Simulation summary

MACE-MPA-0 (machine-learned potential) predicts that CoMoTi2 (P4/mmm) has a unit-cell volume of 57.89 Å³ and a number of atoms in the cell of 4.
DFT (PBEsol) gives ZrPdCuIn (F-43m) a unit-cell volume of 268.3 Å³, a number of atoms in the cell of 16 and a volume per atom of 16.77 Å³.